Simulation summary

Task: estimate the r²SCAN+U result for WRbCsF6 (space group No. 163).
Answer: magnetization M 0.2 μB/atom

Task: estimate the DFT (r2SCAN) result for Co5YP3 (space group No. 63).
Answer: magnetization M 0.3 μB/atom

Task: estimate the DFT (r2SCAN) result for GaCrSe3 (space group Pnma).
Answer: magnetization M 0.0 μB/atom

Q: What does DFT (r2SCAN) give for the (100) surface plane of Al5Co2Ta (space group No. 139) (5.8 Å thick layer)?
A: The magnetization M is 0.2 μB/atom.

Q: What does r²SCAN+U give for WYbBa2O6 (space group No. 2)?
A: The magnetization M is 0.0 μB/atom.

Task: estimate the DFT (r2SCAN) result for W2TaCsN6 (space group No. 88).
Answer: magnetization M 0.0 μB/atom

As measured, MnAu2 (I4/mmm) has a saturation moment per atom of 1.13 μB (tetragonal, in a saturating field, field-induced ferromagnetic state, fields up to 300 kOe, pulsed-field magnetization).
Q: What does DFT (r2SCAN) give for MnAu2 (space group I4/mmm)?
A: The magnetization M is 1.4 μB/atom.